Computed values

Q: What does r²SCAN give for Al3SbAs2 in Cmcm, No. 63?
A: The average distance d_avg from Sb to the 6 nearest atoms is 2.831 Å.